Computed values

Calculations on Sc$_{3}$InN$_{4}$ (space group No. 99) with r²SCAN yield a volume of the conventional unit cell of 1146 Å³, a number of formula units Z of 10 and a volume per atom of 14.32 Å³.
Calculations on ZrSe2 (space group I-42d) with PET-MAD-S 1.6+D3(BJ) (machine-learned potential) yield a conventional cell volume of 382.8 Å³ and a number of atoms in the cell of 12.
Calculations on HoPtIn (space group No. 189) with r²SCAN yield a volume of the conventional unit cell of 191.8 Å³, a number of formula units Z of 3 and a volume per atom of 21.31 Å³.
Calculations on zinc-blende beryllium oxide with AFQMC yield a cell volume V (8 atoms) of 55.54 Å³ and a volume per atom of 6.942 Å³.